First-principles data

Ba2LaSbO6 in Pn-3 / r2SCAN / cell volume (40 atoms): 649.2 Å³
2H-CuAlO2 in P63/mmc / rigid-ion Morse (force field) / unit-cell volume: 78.72 Å³ / number of atoms in the cell: 8
Zn2TiO4 in P4322 / r2SCAN / cell volume: 301.6 Å³ / number of formula units Z: 4
Hf2Ti3TaN6 in Cm / SevenNet-0 (machine-learned potential) / volume of the conventional unit cell: 253.6 Å³ / number of atoms in the cell: 24
ZnMn2Te4 in Fd-3m / PBE / volume of the conventional unit cell: 1529 Å³ / number of atoms in the cell: 56
rutile-type calcium dibromide / HSE06 / volume of the conventional unit cell: 205.2 Å³ / number of formula units Z: 2 / volume per atom: 34.21 Å³
B2AsN in R3m / LDA / unit cell volume (hexagonal axes): 225.3 Å³ / number of formula units Z: 6 / volume per atom: 9.386 Å³
NaGaP2Se3S3 in P1 / rVV10 / volume of the unit cell: 235.1 Å³ / number of atoms in the cell: 10 / volume per atom: 23.51 Å³
Zr3S4Te2 in P-3m1 / LDA / cell volume: 210.2 Å³ / number of atoms in the cell: 9
MgSc2Pd4Sn in R-3m / PET-MAD-S 1.6 (machine-learned potential) / unit cell volume (hexagonal axes): 411.9 Å³ / number of atoms in the cell: 24
Ni2PdZn3 in P4/mmm / PBEsol / cell volume: 73.35 Å³ / number of atoms in the cell: 6 / volume per atom: 12.23 Å³
Mn2SeTe in P4/mmm / MS2 (remark: not the ground state) / unit cell volume: 87.55 Å³ / number of formula units Z: 1 / volume per atom: 21.89 Å³
Ge3Sn2SeTe4 in Imm2 / PET-MAD-S 1.6 (machine-learned potential) / cell volume: 580.1 Å³ / number of formula units Z: 2
α-lanthanum metaborate / r²SCAN+rVV10 / conventional cell volume (40 atoms): 417.2 Å³
Ti4WV3C4 in R3m / r2SCAN / unit-cell volume (hexagonal axes): 436.9 Å³ / number of formula units Z: 3 / volume per atom: 12.14 Å³
Y7Ga3N2 in Cmmm / r2SCAN / cell volume V: 524.9 Å³ / number of formula units Z: 2
Ta4Nb2Fe7 in R-3m / r2SCAN / cell volume V (hexagonal axes): 560.0 Å³ / number of atoms in the cell: 39 / volume per atom: 14.36 Å³
TiNbS in P4/nmm / r2SCAN / cell volume (6 atoms): 103.1 Å³
silicon diphosphate in P63/m / r2SCAN / unit cell volume: 231.3 Å³ / number of formula units Z: 2
NbMoS4 in P-6m2 / GFN1-xTB (tight binding) (remark: doubtful: it relaxed to a cell whose proportions differ from the given one's by over 8%) / volume of the conventional unit cell: 99.62 Å³ / number of formula units Z: 1
BaLaSn2O6 in R32 / MACE-MPA-0 (machine-learned potential) / cell volume (hexagonal axes): 443.2 Å³ / number of formula units Z: 3 / volume per atom: 14.77 Å³
α-germanium(II) sulfide / LDA (remark: doubtful: it relaxed to a cell whose proportions differ from the given one's by over 8%) / cell volume V (Z = 4): 151.5 Å³
Ni3Fe in C2/m / PBEsol / volume of the conventional unit cell (Z = 2): 84.66 Å³
V2CAs in P63/mmc / r2SCAN / unit-cell volume: 94.24 Å³ / number of formula units Z: 2
Sn2Si3Ge3 in Pm / PBEsol / unit cell volume: 195.8 Å³ / number of atoms in the cell: 8 / volume per atom: 24.47 Å³
elemental iron in Fm-3m / r2SCAN (remark: doubtful) / unit cell volume: 48.52 Å³ / number of atoms in the cell: 4
Zn24Ga23AlO24N24 in Cm / r2SCAN / unit cell volume: 2239 Å³ / number of formula units Z: 2
FeCo2Ge4 in C2/m / PBEsol / unit-cell volume (14 atoms): 198.6 Å³ / volume per atom: 14.19 Å³
ordered LiTa0.5Nb0.5O3 in R3 / PBE / conventional cell volume (hexagonal axes, 30 atoms): 325.5 Å³
hcp thulium / OFR2 / cell volume V (2 atoms): 58.78 Å³
ordered Sr0.5Ca0.5Te2 in P4/nbm / PBEsol / unit cell volume: 379.5 Å³ / number of atoms in the cell: 12 / volume per atom: 31.62 Å³
H2PbRu2As2O10 in C2/m / PET-OMat-S (machine-learned potential) (remark: not the ground state) / cell volume V: 415.4 Å³ / number of atoms in the cell: 34